Simulation summary

At the r2SCAN level, Ac5Pd2O12 (C2/m) shows an average volume per atom of 16.7 Å3/atom.
According to r2SCAN, tetragonal Hf2NPtV (P4/mmm, tetragonal) has an average volume per atom of 15.2 Å3/atom.